Within PET-MAD-S 1.6 (machine-learned potential), AgAlGeS4 [P1] is found to have a unit-cell volume of 478.3 Å³ and a number of atoms in the cell of 21.
delta-AuSn was studied in HSE12s, where its unit-cell volume equals 91.98 Å³ and its number of atoms in the cell equals 4.
Within r2SCAN, Pt4Si [P4/mmm] is found to have a unit-cell volume of 307.6 Å³ and a number of atoms in the cell of 20.
As3Ga4In4Sb5 [Pmm2, orthorhombic] was studied in PET-OMat-S (machine-learned potential), where its unit-cell volume equals 490.6 Å³ and its number of formula units Z equals 1.
Mn8Si [I4/mmm, tetragonal] was studied in r2SCAN, where its unit-cell volume equals 190.3 Å³ and its number of atoms in the cell equals 18.
Within PBE+U, AgF7NaNi2 [C2/c, monoclinic] is found to have a unit-cell volume of 562.8 Å³ and a number of atoms in the cell of 44.
KO4VZn [Cc, monoclinic] was studied in r2SCAN, where its unit-cell volume equals 454.7 Å³ and its number of atoms in the cell equals 28.
AlBi5Ga5P [P3m1, trigonal] was studied in PBEsol, where its unit-cell volume equals 356.4 Å³ and its number of formula units Z equals 1.